{"formula": "LiO", "sg": "Cmce", "xc": "PET-OMat-S (machine-learned potential)", "unit cell volume [Å³]": 146.0, "number of atoms in the cell": 16, "volume per atom [Å³]": 9.125}
{"formula": "Ho3Li4SbSe8", "sg": "#166", "xc": "r2SCAN", "unit cell volume (hexagonal axes) [Å³]": 1103, "number of formula units Z": 3}
{"formula": "Ga2MgSe3Te", "sg": "#5", "xc": "LDA", "cell volume (28 atoms) [Å³]": 729.9, "volume per atom [Å³]": 26.07}
{"formula": "cubic Laves phase Pt2Sr", "xc": "r2SCAN", "unit cell volume [Å³]": 478.3, "number of atoms in the cell": 24}
{"formula": "Sc3AsS3", "sg": "#221", "xc": "r²SCAN+rVV10", "unit cell volume [Å³]": 143.6, "number of atoms in the cell": 7, "volume per atom [Å³]": 20.52}
{"formula": "germanium dibromide", "sg": "#147", "xc": "r²SCAN+rVV10", "unit cell volume (Z = 3) [Å³]": 271.3, "volume per atom [Å³]": 30.14}
{"formula": "Al6Ni2CoRu", "sg": "#156", "xc": "PBEsol", "unit cell volume (Z = 1) [Å³]": 139.3}
{"formula": "NbTa2Mg3N6", "sg": "#12", "xc": "PET-OMat-S (machine-learned potential)", "unit cell volume [Å³]": 254.8, "number of formula units Z": 2}